DFT results

## demicheleite-(Br) (BiSBr)
r2SCAN+rVV10 results
quadrupole coupling size (S): 7.89 MHz
highest NQR line (S): 4.31 MHz
field gradient Vzz (Br): -17.2 ×10²¹ V/m²
field gradient's asymmetry (Br): 0.41
quadrupole coupling size (Br): 128 MHz
highest NQR line (Br): 65.8 MHz

## C12H28Cl2CuN4O2 in P-1
r2SCAN+rVV10 results
quadrupole coupling size (O): 11.4 MHz
highest NQR line (O): 3.10 MHz
field gradient Vzz (Cl): 9.81 ×10²¹ V/m²
field gradient's asymmetry (Cl): 0.02
quadrupole coupling size (Cl): 19.4 MHz
highest NQR line (Cl): 9.69 MHz

## KCu2(SO4)2(OH)2 in C2/m
r2SCAN results
quadrupole coupling size (Cu): 93.2 MHz
highest NQR line (Cu): 46.6 MHz
field gradient Vzz (H): 3.83 ×10²¹ V/m²
field gradient's asymmetry (H): 0.09
quadrupole coupling size (H): 0.265 MHz
highest NQR line (H): 0.204 MHz

## monoclinic MnPt3Ga in C2/c, monoclinic
r2SCAN results
quadrupole coupling size (Ga): 10.8 MHz
highest NQR line (Ga): 6.03 MHz

## monoclinic ordered Sr0.5Ca0.5S3 in C2, monoclinic
r2SCAN results
quadrupole coupling size (Ca): 2.34 MHz
highest NQR line (Ca): 0.494 MHz

## tetragonal HfPd6Ga in P4/mmm, tetragonal
r2SCAN results
quadrupole coupling size (Ga): 3.16 MHz
highest NQR line (Ga): 1.58 MHz

## monoclinic LaNiAl in P21/c, monoclinic
r2SCAN results
quadrupole coupling size (Ni): 42.7 MHz
highest NQR line (Ni): 21.4 MHz
field gradient Vzz (Al): -2.94 ×10²¹ V/m²
field gradient's asymmetry (Al): 0.52
quadrupole coupling size (Al): 10.4 MHz
highest NQR line (Al): 2.99 MHz

## triclinic C15H16ClNO2S in P-1, triclinic
r2SCAN+rVV10 results
quadrupole coupling size (S): 5.84 MHz
highest NQR line (S): 2.95 MHz
field gradient Vzz (Cl): 35.1 ×10²¹ V/m²
field gradient's asymmetry (Cl): 0.14
quadrupole coupling size (Cl): 69.4 MHz
highest NQR line (Cl): 34.8 MHz

## hexagonal ordered Ba0.5Sr0.5GaSi in P63/mmc, hexagonal
r2SCAN results
quadrupole coupling size (Sr): 10.4 MHz
highest NQR line (Sr): 1.74 MHz
field gradient Vzz (Ga): 1.15 ×10²¹ V/m²
field gradient's asymmetry (Ga): 0.00
quadrupole coupling size (Ga): 4.73 MHz
highest NQR line (Ga): 2.37 MHz

## orthorhombic La2Pt2Cu in Immm, orthorhombic
r2SCAN results
quadrupole coupling size (Cu): 40.2 MHz
highest NQR line (Cu): 21.6 MHz

## La2Ni2Zn15 in R-3m
r2SCAN results
quadrupole coupling size (Ni): 6.18 MHz
highest NQR line (Ni): 3.09 MHz

## Nb4GaGeC2 in P-6m2
r2SCAN results
quadrupole coupling size (Ge): 68.1 MHz
highest NQR line (Ge): 11.4 MHz
field gradient Vzz (C): -0.02 ×10²¹ V/m²